Computed values

Ca1 Ga2 (space group Imma, orthorhombic) by r²SCAN => 4s-projected electron count per Ga site in the occupied bands 1.2, centroid of the occupied Ga 4s PDOS (E_F = 0) -6.92 eV, 4p-projected electron count per Ga site in the occupied bands 2.5, centroid of the occupied Ga 4p PDOS (E_F = 0) -3.13 eV
alpha-Cr₅Al₈, (101̄1) facet, Al termination above 2 Cr by r²SCAN => electron work function 4.34 eV
Co1 Ga1 La2 (space group Cmcm, orthorhombic) by r²SCAN => nearest-neighbour bond length d(Co–Ga) 2.37 Å, nearest-neighbour bond length d(La–Co) 2.53 Å
monoclinic As2Se3 (space group P21/c), interstitial H by r2SCAN+rVV10 with HSE06 band edges => ZPL energy for electron capture by the 0 charge state 1.20 eV, structural relaxation energy after a defect of charge 0 captures an electron 0.38 eV, avg. phonon energy (e⁻ capture at q = 0) 60 meV, classical NMP barrier (e⁻ capture, initial charge state 0) 0.45 eV, emission maximum assuming radiative electron capture by a center of charge 0 0.82 eV, FWHM at 300 K of the luminescence from electron capture by a centre of charge 0 0.39 eV
wurtzite-derived Mg₂SbN₃ (space group Cmc2₁, orthorhombic), W incorporated on the Sb sublattice (W_Sb), reservoirs: phases into which the host would decompose by r2SCAN with HSE06 band edges (remark: further charges may be stable) => E_f(q = 0, E_F = E_VBM) 1.90 eV, E_f(q = -1, E_F = E_VBM) 5.27 eV
kalsilite (KAlSiO4) (space group P63) by r²SCAN => formation energy from the elements -3.02 eV per atom; vs expt.: formation enthalpy = -2111.8 kJ/mol, or -3.1268 eV/atom (kalsilite, 298 K)
Cl8 Cu1 K1 Pu2 (space group P1̄, triclinic) by HSE06 => theoretical direct gap E_g^dir 2.76 eV
S1 Sc2 (space group P6₃mc, hexagonal) by r2SCAN+D3(BJ)-ATM => electronic density of states near the Fermi level (within about 0.2 eV) 0.899 states/eV per atom
B2 O6 Sc1 Y1 (space group R3̄, rhombohedral) by HSE06 => theoretical direct gap E_g^dir 6.61 eV
Ag1 F12 Rh2 (space group P1̄, triclinic) by r2SCAN+rVV10 => relative change in magnetic moment per unit volumetric strain, (dM/M)/(dV/V) 0.02, incompressibility K 23.6 GPa
Cu2 S3 Si1 (space group Imm2, orthorhombic) by HSE06 + spin-orbit coupling => intrinsic carrier conc. (T = 600 K) 2.2e+15 per cm³, intrinsic carrier conc. (T = 900 K) 1.6e+17 per cm³
Ca1 Ga2 S4 (space group Cccm, orthorhombic), hole transport by r2SCAN + spin-orbit coupling => Seebeck coefficient S at T = 600 K and doping concentration 1e+18 cm⁻³ 691 μV K⁻¹, Seebeck coefficient S at T = 600 K and doping concentration 1e+19 cm⁻³ 493 μV K⁻¹, Seebeck coefficient S at T = 600 K and doping concentration 1e+20 cm⁻³ 297 μV K⁻¹, Seebeck coefficient S at T = 600 K and doping concentration 1e+21 cm⁻³ 116 μV K⁻¹
O1 Y4 (space group Pm3̄m, cubic) by r²SCAN => net spin moment 0.00 μB per atom
P6₃/mmc Ta₂AlC(0001)/P6₃/mmc Ta₃AlC₂(0001) stack by r2SCAN+rVV10 => ideal work of separation 6.96 J/m2, closest atomic contact across the interface 3.00 Å, ΔΦ (film relative to the substrate) 0.0537 eV
half-Heusler VRuSb (space group F4̄3m, cubic) by r²SCAN => energy above the ground-state hull 14 meV per atom, E_coh 4.82 eV per atom, D_calc 8.39 g/cm^3, formation enthalpy with spin-orbit coupling -0.313 eV per atom
CaSnF6 (space group R-3) by r²SCAN => mean atomic volume 17.0 Å³/atom